First-principles data

Y8C2BiSb3 in Amm2
functional: PET-OMat-S (machine-learned potential)
unit cell volume (Z = 2): 728.8 Å³

Hf2Co2SbAs in No. 115
functional: DFT (r2SCAN)
unit cell volume (6 atoms): 103.0 Å³
volume per atom: 17.17 Å³

Hf3BC3 in No. 123
functional: hybrid DFT (HSE06)
unit cell volume (Z = 1): 82.98 Å³

KSrWNbO6 in No. 216
functional: DFT (PBE)
unit cell volume: 518.2 Å³
number of atoms in the cell: 40

YSc3In2N6 in No. 25
functional: PET-OMat-S (machine-learned potential)
unit cell volume (12 atoms): 151.0 Å³
volume per atom: 12.58 Å³

La4RhAg2In in No. 166
functional: DFT (PBEsol)
unit cell volume (hexagonal axes, Z = 3): 619.9 Å³

Mo2W2Se3S5 in Cm
functional: rVV10
unit cell volume (24 atoms): 471.4 Å³
volume per atom: 19.64 Å³

KHO in No. 36
functional: DFT (LDA)
unit cell volume: 146.0 Å³
number of formula units Z: 4

K3Mn2Si2O8 in No. 81
functional: r2SCAN+U
unit cell volume (Z = 1): 225.4 Å³
volume per atom: 15.03 Å³

Cu2Si in Cmcm
functional: vdW-DF-cx
unit cell volume (Z = 4): 144.0 Å³
volume per atom: 12.00 Å³

Pb4SnTe5 in No. 139
functional: GFN1-xTB (tight binding)
unit cell volume (20 atoms): 583.5 Å³

Pb5ZnTe6 in No. 12
functional: GFN1-xTB (tight binding)
unit cell volume: 709.9 Å³
number of atoms in the cell: 24

Ni3PtAs8 in No. 148
functional: DFT (PBEsol)
unit cell volume (hexagonal axes, 36 atoms): 579.7 Å³

Ni8Cu in No. 139
functional: DFT (r2SCAN)
unit cell volume: 191.6 Å³
number of atoms in the cell: 18

AgCuGa2O4 in No. 187
functional: DFT (r2SCAN)
unit cell volume (8 atoms): 91.84 Å³

In3Ga2P3As2 in No. 44
functional: DFT (LDA)
unit cell volume (20 atoms): 471.4 Å³

Li2H2SeO5 in No. 4
functional: r2SCAN+D4
unit cell volume (20 atoms): 217.5 Å³
volume per atom: 10.88 Å³

La3Y2Hf5N10 in No. 12
functional: DFT (r2SCAN)
unit cell volume (Z = 2): 550.8 Å³
volume per atom: 13.77 Å³

Fe7Ir3PdNi3 in No. 99
functional: DFT (r2SCAN)
remark: doubtful
unit cell volume (14 atoms): 176.9 Å³

Mg2ZnCdPt2O8 in No. 44
functional: SevenNet-l3i5 (machine-learned potential)
unit cell volume (28 atoms): 338.0 Å³

CaYPS in No. 160
functional: DFT (LDA)
unit cell volume (hexagonal axes): 262.1 Å³
number of formula units Z: 3

Y4Cu4Se3STe4 in Pm
functional: PET-MAD-S 1.6 (machine-learned potential)
unit cell volume (16 atoms): 420.2 Å³
volume per atom: 26.26 Å³

Sr2MgUO6 in P21/c
functional: DFT (r2SCAN)
unit cell volume (Z = 2): 275.8 Å³

Ag3PdCu2Sn2 in No. 38
functional: DFT (PBEsol)
unit cell volume (16 atoms): 261.6 Å³

Ta4VC5 in No. 139
functional: PET-OMAD-S (machine-learned potential)
unit cell volume (20 atoms): 211.9 Å³

LiLu(NO3)4 in No. 1
functional: hybrid DFT (HSE06)
unit cell volume (Z = 2): 593.3 Å³
volume per atom: 16.48 Å³

Ba3HfMn2O9 in No. 164
functional: PET-OMat-S (machine-learned potential)
unit cell volume (Z = 1): 198.4 Å³

ScInS3 in No. 70
functional: DFT (r2SCAN)
unit cell volume: 1774 Å³
number of formula units Z: 16

MnOsIrGa in No. 216
functional: DFT (r2SCAN)
unit cell volume: 217.8 Å³
number of atoms in the cell: 16
volume per atom: 13.61 Å³

YbWF6 in No. 2
functional: r2SCAN+U
unit cell volume: 134.2 Å³
number of atoms in the cell: 8

Gd3AlO6 in P-1
functional: DFT (r2SCAN)
unit cell volume (Z = 1): 134.2 Å³

NaCl-type LiBr
functional: revPBE+D3(BJ)
unit cell volume: 153.6 Å³
number of formula units Z: 4